DFT results

When Zn3 Zr1 (P63/mmc) is calculated with DFT (r2SCAN), the ΔE_hull is 0.0 meV/atom, the cohesive energy (E_coh) is 2.85 eV per atom, the total DOS at the Fermi energy is 0.42 per eV per atom, the Sommerfeld parameter γ from the bare DOS at E_F is 4.00 mJ/(mol K²) and the crystal density is 7.45 g/cm^3.

When Mn2PdS4 (Fd-3m) is calculated with DFT (r2SCAN), the ΔE_hull is 48 meV/atom, the cohesive energy (E_coh) is 3.94 eV per atom, the total DOS at the Fermi energy is 0.32 per eV per atom, the Sommerfeld parameter γ from the bare DOS at E_F is 5.32 mJ/(mol K²) and the crystal density is 4.60 g/cm^3.

We ran DFT (r2SCAN) on Al1 Au4 Sr2 Zn3 (P-4m2) and found that its ΔE_hull is 12 meV/atom, its cohesive energy (E_coh) is 3.11 eV per atom, its total DOS at the Fermi energy is 0.40 per eV per atom, its Sommerfeld parameter γ from the bare DOS at E_F is 9.4 mJ/(mol K²), its crystal density is 9.26 g/cm^3 and its formation energy per atom including spin-orbit coupling is -0.597 eV per atom.

We ran DFT (r2SCAN) on C1 Co2 Pr2 Si1 (Immm) and found that its ΔE_hull is 0.0 meV/atom, its total DOS at the Fermi energy is 0.38 per eV per atom, its Sommerfeld parameter γ from the bare DOS at E_F is 5.40 mJ/(mol K²), its crystal density is 6.74 g/cm^3 and its total magnetic moment without the 4f contribution is 0.00 μB per formula unit.